First-principles data

We ran QSGW on AlGaS2Se (space group Cm, #8) (-0.5% isotropic strain within the (100) plane) and found that its computed band gap E_g is 3.94 eV. When triclinic CaGe2O5(10-1)/monoclinic Y2Si2O7(110) is calculated with r2SCAN+rVV10, the interface separation energy is 1.35 J/m², the d_min (film–substrate) is 1.94 angstrom and the interface dipole potential step ΔV is 2.21 eV.